Computed values

Ga1 Ru1 Sr2 (R3m, No. 160); HSE06 hybrid DFT; unit cell volume (hexagonal axes) 396.0 Å³; number of atoms in the cell 12
Cs2 O3 Pb2 (R$\bar{3}$m, No. 166); r²SCAN0; unit-cell volume (hexagonal axes, 21 atoms) 562.2 Å³; volume per atom 26.77 Å³
InTa3N4 (Pm-3m); DFT (PBEsol); conventional cell volume (Z = 1) 88.40 Å³; volume per atom 11.05 Å³
delta-NH$_{4}$Br; optB86b-vdW; unit cell volume (6 atoms) 63.90 Å³
Cr2 Mg2 S5 (C2/m, No. 12); r²SCAN+rVV10; volume of the unit cell (Z = 16) 2619 Å³
Ba1 Fe4 O8 Sr1 (P2$_{1}$, No. 4); r2SCAN meta-GGA; unit cell volume (28 atoms) 430.4 Å³
GaAl2PAs2 (P3m1); r2SCAN meta-GGA; cell volume V (6 atoms) 132.7 Å³
Ba1 Cl6 Ra2 (P$\bar{3}$m1, No. 164); r²SCAN0; unit-cell volume 310.4 Å³; number of formula units Z 1
In1 K1 S3 (Cmc2$_{1}$, No. 36); PET-OMAD-S (machine-learned potential); conventional cell volume (20 atoms) 496.1 Å³; volume per atom 24.81 Å³
KMgAs (P4/nmm); r2SCAN meta-GGA; unit cell volume (Z = 2) 160.6 Å³
Au1 Ni2 Sb2 Sn2 (R$\bar{3}$m, No. 166); r2SCAN meta-GGA; volume of the conventional unit cell (hexagonal axes) 425.0 Å³; number of atoms in the cell 21; volume per atom 20.24 Å³
Co3 Cr1 (Pmmm, No. 47); DFT (PBEsol); cell volume 40.96 Å³; number of atoms in the cell 4